Calculated properties

Compound, Symmetry, Method, Heat capacity C_v at 50 K [J/(mol K)], Heat capacity C_v at 100 K [J/(mol K)], Heat capacity C_v at 200 K [J/(mol K)], Heat capacity C_v at 298 K [J/(mol K)], Heat capacity C_v at 600 K [J/(mol K)], Heat capacity C_v at 1000 K [J/(mol K)], experiment
Cs2O4Zn3, "Ibam, No. 72", r2SCAN, 62.1, 112.5, 170.1, 194.4, 216.0, 221.4, -
Cu2FeGeSe4, I-42m, r2SCAN, 67.2, 132.8, 177.6, 188.8, 196.8, 198.4, -
Cl8Na2Ti3, "C2/m, No. 12", r2SCAN+U, 90, 203, 283, 304, 320, 322, -
AsCoHf, "Pnma, No. 62", r2SCAN, 17.4, 44.4, 64.2, 69.9, 73.5, 74.4, -
NOTe2Y3, "Pnma, No. 62", r2SCAN, 51.1, 97.3, 137.2, 154.0, 168.7, 172.2, -
B2FeInO6, "R-3, No. 148", r2SCAN+U, 15, 54, 118, 156, 211, 233, -
AsCa4NSe, "I4mm, No. 107", r2SCAN, 51.8, 103.6, 144.9, 158.9, 170.1, 172.9, -
Cu2O2Sr, "I41/amd, No. 141", r2SCAN, 36.0, 67.5, 93.5, 106.5, 119.0, 122.5, -
Cr2MnO6Zn, "R3, No. 146", r2SCAN+U, 13, 52, 133, 180, 228, 241, -
Ba2Ir3O8, "C2/m, No. 12", r2SCAN, 56, 113, 203, 252, 303, 316, -
orthorhombic Sb2Se3, "Pnma, No. 62", r2SCAN+rVV10, 59.5, 97.5, 116.5, 121.0, 123.5, 124.5, heat capacity = 127 J/(mol K) (298 K)
Ca2PI, R-3m, r2SCAN+rVV10, 33.2, 64.8, 87.6, 94.0, 98.4, 99.2, -